Computed values

According to r²SCAN, Sn2MgAgSe4 (P2/m) has a rigidity modulus of 28.5 GPa, a Young's modulus (Y) of 74.1 GPa, a transverse contraction ratio of 0.30, a density ρ of 6.03 g/cc, a hydrostatic bulk modulus of 62.2 GPa and a universal elastic anisotropy (AU) of 0.31.
According to r2SCAN+U, MnSr3O5 (I4/mcm) has a rigidity modulus of 47.9 GPa, a Young's modulus (Y) of 122 GPa, a transverse contraction ratio of 0.27, a density ρ of 4.97 g/cc, a hydrostatic bulk modulus of 88.7 GPa and a universal elastic anisotropy (AU) of 0.05.